Calculated properties

At the r2SCAN+rVV10 level, monoclinic C4H8ClN in P2_1/c, monoclinic shows an avg. Bader charge (H) of 0.24 e, an avg. Bader charge (N) of -1.16 e and an avg. Bader charge (Cl) of -0.77 e.
At the LDA (VWN) level, tetragonal MnFe2Ni3 in P4/mmm, tetragonal shows a DOS within ~0.2 eV of EF of 1.054 states/eV per atom, a spin polarisation near the Fermi level of -57.78 % and a maximum atom-resolved spin moment of 3.185 Bohr magnetons.
According to r²SCAN, monoclinic Ba2YbAmO6 in C2/m, monoclinic has a barium 5p occupation number per atom of 5.9, a centre of gravity of the occupied Ba 5p states with respect to the top of the valence band of -11.33 eV, an ytterbium 5d occupation number per atom of 1.3, a centre of gravity of the occupied Yb 5d states with respect to the top of the valence band of -2.96 eV, an ytterbium 4f occupation number per atom of 13 and a centre of gravity of the occupied Yb 4f states with respect to the top of the valence band of -1.49 eV.
At the r²SCAN level, MnPt5As in P4/mmm shows a computed Eg (with SOC) of 0.00 eV.